Simulation summary

Task: estimate the r2SCAN meta-GGA result for ZrCo$_{2}$Zn$_{20}$ [Fd$\bar{3}$m].
Answer: elastic constant (C11) 194 GPa, elastic constant (C12) 76.3 GPa and elastic constant (C44) 73.1 GPa